Formula	Space group	Functional	Remark	Total magnetic moment per formula unit [Bohr magnetons]
Cu55Au4Si7	P-1	DFT-r2SCAN	-	0.00
La18Mn8ZnSb36	C2	DFT-r2SCAN	the magnetic order is undecided	36.55